DFT results

La3AgN3 [P4/mmm]
functional: MACE-MPA-0 (machine-learned potential)
unit-cell volume: 131.7 Å³
number of atoms in the cell: 7

GeBiSbS₄ [No. 119]
functional: LDA
conventional cell volume (14 atoms): 315.0 Å³

Ba₂MgH₆ [No. 164]
functional: r2SCAN
cell volume: 126.8 Å³
number of atoms in the cell: 9

Hf₂Si₃N₅ [No. 139]
functional: PBEsol
volume of the unit cell (20 atoms): 203.1 Å³
volume per atom: 10.15 Å³

SrNiN [No. 62]
functional: r2SCAN
conventional cell volume (36 atoms): 625.0 Å³
volume per atom: 17.36 Å³

RhPd₅ [No. 164]
functional: r2SCAN
unit cell volume: 89.10 Å³
number of formula units Z: 1
volume per atom: 14.85 Å³

Al6BAs7 [R3m]
functional: revPBE0
cell volume (hexagonal axes): 919.2 Å³
number of formula units Z: 3

GaSb
functional: r2SCAN
volume of the unit cell (Z = 4): 230.7 Å³

MnNiSi [No. 11]
functional: r2SCAN
unit cell volume: 216.9 Å³
number of formula units Z: 6

PbSn4Se5 [R-3m]
functional: PET-OMat-S (machine-learned potential)
volume of the conventional unit cell (hexagonal axes, 30 atoms): 846.5 Å³

Nb₃MoS₈ [No. 160]
functional: GFN1-xTB (tight binding)
remark: doubtful: it relaxed to a cell whose proportions differ from the given one's by over 8%
volume of the unit cell (hexagonal axes): 581.8 Å³
number of formula units Z: 3

Ga₅AlPN₅ [No. 156]
functional: r2SCAN+SOC
unit cell volume: 149.5 Å³
number of atoms in the cell: 12

LiMg₇Fe₆Te₁₄ [No. 147]
functional: r2SCAN
cell volume: 686.6 Å³
number of formula units Z: 1

Ag₂CdGeS₄ [No. 121]
functional: PET-OMat-S (machine-learned potential)
unit cell volume: 377.7 Å³
number of atoms in the cell: 16
volume per atom: 23.61 Å³

Li₂PtH₂ [No. 71]
functional: r2SCAN
volume of the conventional unit cell: 98.40 Å³
number of formula units Z: 2

Hg2TlBr [Cmcm]
functional: r2SCAN+rVV10
cell volume V (Z = 4): 475.8 Å³
volume per atom: 29.74 Å³

MoRu [No. 51]
functional: PBEsol
cell volume (Z = 2): 57.32 Å³

Hg₄BiSb₇ [No. 156]
functional: PBEsol
cell volume: 335.6 Å³
number of atoms in the cell: 12

PrN [No. 225]
functional: PBE
cell volume (8 atoms): 130.3 Å³

HfAuCd₂ [No. 216]
functional: HSE06
unit cell volume: 314.1 Å³
number of formula units Z: 4

SrBi₂ [No. 11]
functional: r2SCAN+rVV10
unit cell volume (Z = 2): 202.9 Å³

Ta₅Nb₃N₆ [No. 12]
functional: r2SCAN
conventional cell volume: 330.3 Å³
number of formula units Z: 2
volume per atom: 11.80 Å³

Hf₇ZrFe₂Ni₂As₄ [No. 8]
functional: r2SCAN
conventional cell volume: 551.1 Å³
number of formula units Z: 2

CsVS3 [P-1]
functional: PET-OMat-S (machine-learned potential)
unit cell volume (10 atoms): 293.1 Å³